1. La2 O5 Sn1 in Pnma, #62: r2SCAN cell volume 495.0 Å³, number of atoms in the cell 32
2. Td-WTe$_{2}$: HSE06+D3 cell volume 284.2 Å³, number of atoms in the cell 12, volume per atom 23.68 Å³
3. CoFe in C2/m: MACE-MPA-0 (machine-learned potential) cell volume 139.3 Å³, number of atoms in the cell 12, volume per atom 11.60 Å³
4. O1 S8 in Pca2$_{1}$, #29: rev-vdW-DF2 cell volume 826.7 Å³, number of formula units Z 4
5. NaGdCu2F8 in I422: r²SCAN+U cell volume 300.2 Å³, number of formula units Z 2
6. Ho2 Mn12 P4 Sb3 in P$\bar{6}$, #174: PBE cell volume 310.2 Å³, number of formula units Z 1
7. cubic perovskite CdCsF3 in Pm-3m: SCAN cell volume (Z = 1) 88.97 Å³, volume per atom 17.79 Å³
8. K2Na2HgAs2 in R-3m: mBEEF cell volume (hexagonal axes) 701.1 Å³, number of formula units Z 3, volume per atom 33.39 Å³
9. Cd4 Se1 Te3 in Pmm2, #25: LDA+U cell volume 252.7 Å³, number of formula units Z 1
10. Mg1 S3 Te2 Zn4 in Imm2, #44: r2SCAN cell volume 473.3 Å³, number of formula units Z 2
11. Ni1 P1 in Cmc2$_{1}$, #36: PBE cell volume (Z = 12) 300.7 Å³, volume per atom 12.53 Å³
12. Ir1 Mn1 in Pmma, #51: vdW-DF3-opt1 (remark: not the ground state; doubtful) cell volume 49.25 Å³, number of atoms in the cell 4